DFT results

[HSE] Na₂LiBe₂F₇ (#113), (110) surface, top layer BeF, then 2 F, from the bulk band edges: surface ionization potential (IP) = 9.77 eV
[r²SCAN] Cu₂CdSiSe₁.₅S₂.₅ (#31), substitutionally disordered alloy: alloy formation energy relative to the end members = 6.5 meV atom⁻¹, regular solution parameter Ω = 0.055 eV per shared site, crystal density = 4.77 g/cm^3, departure of the cell volume from Vegard's law (positive if larger) = -0.1 %
[r2SCAN and r2SCAN+rVV10] In₂GeTe₄ (#82) (remark: signs depend on the cell's orientation): clamped-ion electro-optic coefficient r51 = -7.05 pm/V, clamped-ion electro-optic coefficient r41 = -0.41 pm/V, clamped-ion electro-optic coefficient r13 = -7.10 pm/V, clamped-ion electro-optic coefficient r63 = -0.41 pm/V
[r2SCAN with spin–orbit coupling] Rb2SnAs2 (Ibam), holes (remark: The undoped crystal's own electrons and holes change the coefficient by 10 μV/K or more up to 10¹⁸ per cm³ at 900 K, and the second set's often at heavier doping and lower temperature too. Those values hang on the gap, and on giving electrons and holes the same relaxation time. r2SCAN usually makes a gap too narrow): S (600 K, doping 1e+18 cm⁻³) = 655 uV/K, S (600 K, doping 1e+19 cm⁻³) = 457 uV/K, S (600 K, doping 1e+20 cm⁻³) = 265 uV/K, S (600 K, doping 1e+21 cm⁻³) = 107 uV/K
[r²SCAN] Y₅Sn₃ (#193), Sn/Y site exchange, charge: 0 (remark: ends as another defect, in which an exchanged atom lies far from the site that it was given): swap energy ΔE_swap for two nearby atoms = 4.34 eV
[HSE06 with spin–orbit coupling] CuAu-ordered Ga₂AsP, hole carriers: maximum PF/τ at room temperature = 9.5 ×10¹⁰ W/(m K² s), maximum PF/τ at 600 K = 33 ×10¹⁰ W/(m K² s), maximum PF/τ at 900 K = 66 ×10¹⁰ W/(m K² s)
[r²SCAN] NbAu2 (Cmcm), (001) surface, 4.8 Å film: electronic DOS in a window of about ±0.2 eV centered on the Fermi energy = 0.386 states/eV per atom
[r2SCAN shifted to the HSE06 gap] Ca₂PbSnS₄ (#10): static refractive index n(0) = 2.72, optical permittivity ε_opt = 7.37, refractive index at 589 nm = 2.98, long-wavelength birefringence = 0.032, birefringence at a wavelength of 589 nm = 0.065, direct absorption onset at α = 1 μm⁻¹ = 2.55 eV
[r2SCAN+rVV10] P63/m LaBr3(11-20) on Fm-3m BaS(100): work of separation per unit area = 0.194 J/m², minimum atom–atom distance between film and substrate = 3.43 Å, interface dipole potential step ΔV = 0.131 eV
[HSEsol] In2PN (I-42d): E_form = -0.08 eV atom⁻¹
[r²SCAN] Cu2Au5Zn5 (C2/m): D(EF) = 0.24 per eV per atom
[r2SCAN+rVV10] Cu₂CdSnTe₂Se₂ (#42): thermal-conductivity-weighted median phonon mean free path at room temperature from r2SCAN BTE calculations = 103.1 nm, proportion of heat-carrying phonon scattering due to four-phonon interactions in an r2SCAN BTE calculation at room temperature = 18.6 %
[PET-OMat-S (machine-learned potential)] SrMn2Sn2 (I4/mmm): lowest optical-branch frequency at the BZ center (negative for an imaginary mode) = 40.16 cm^-1
[r2SCAN with hybrid band edges] a-Ca₀.₅Si₀.₅O₁.₂₉N₀.₁₄ deposited on 4H-SiC (remark: a learned potential made the glass): valence band offset (barrier for holes from the semiconductor into the insulator) = 2.078 eV
[r2SCAN+rVV10] YPSe₃S (#2): energy above hull (E_hull) = 15 meV atom⁻¹, energy of cohesion = 4.22 eV atom⁻¹, crystal density = 4.04 g/cm^3
[r2SCAN with hybrid band edges] a-Ti₀.₆Ga₀.₄O₁.₁N₀.₄₇ deposited on GaN (remark: a learned potential made the glass): valence band offset (barrier for holes from the semiconductor into the insulator) = -0.02 eV
[r²SCAN] Ba₂Zn₃Al₄Sn (#115): interband ε2 at 0.5 eV = 59, interband ε2 at 0.75 eV = 37, interband ε2 at 1 eV = 20, interband ε2 at 1.25 eV = 17, interband ε2 at 1.5 eV = 21, interband ε2 at 2 eV = 25
[HSE] Na₃ReO₅ (#152): calculated Eg = 4.01 eV
[r²SCAN] La2Ag3Zn4In (P-4m2): spectral width of the hyperbolic regime = 0.00 eV, mean ε2 over 800–2500 nm (interband only, no Drude term) = 40
[r2SCAN+rVV10] PSe₂ (#12) (remark: has imaginary modes): most imaginary phonon frequency = -164 cm^-1, max. phonon frequency = 410 cm^-1
[r2SCAN+rVV10] Pb₂Bi₂Te₅ (#164), (101̄1) surface, top layer half a layer of Te, then Te and Te: workfunction = 4.73 eV
[vdW-DF3-opt1] LaCuGe (#187), +0.75% (0001) biaxial strain (remark: without LO-TO splitting): highest optical phonon frequency at Γ = 215 cm^-1
[r²SCAN] Fe₆PdCuAl₈ (#123): B0 = 127 GPa
[r2SCAN+D3(BJ)] IrSnS4 (P2/m): V/N = 19.2 Å³ per atom